Computed values

We ran r2SCAN on BiSc₂N in P4/nmm and found that its colour CIELAB (L*) is 71, its colour CIELAB (a*) is -1, its colour CIELAB (b*) is -2 and its colour CIELAB (C*) is 2.
When Ni₃CoLa₂Sb₄ in P-4m2 is calculated with r2SCAN, the states at Fermi level with spin-orbit coupling is 0.32 per eV per atom.
We ran r2SCAN on Sn₃InAu₄Sr₂ in P-4m2 and found that its width of hyperbolic range is 0.00 eV and its mean interband ε2 from 800 to 2500 nm is 25.
We ran r2SCAN+rVV10 on KCeSiS4 in P21/m and found that its magnetic moment is 0.1 μB/atom.
We ran r2SCAN on Co₇Mo₆ mu phase (remark: without LO-TO splitting) and found that its highest zone-center phonon is 341 cm-1.
We ran HSE12s on Sc6TaSbO2 in Fm-3m (on the lattice of Sc6TaNbO2) and found that its lowest optical phonon at the zone centre (negative if imaginary) is 80.18 cm⁻¹.
We ran r2SCAN+rVV10 on rhombohedral Ca₂PI(0001)/cubic Cs₂SnCl₆(110), coincidence cell 2 and found that its work of separation is 0.110 J/m², its shortest distance across is 3.42 Å and its interface dipole is -0.233 eV.
When ZrBaTe₃ in Pnma is calculated with r2SCAN+rVV10, the energy above hull is 0.0 meV/atom, the cohesive energy is 4.63 eV/atom, the density is 6.06 g/cm³ and the formation energy with spin-orbit coupling is -1.475 eV/atom.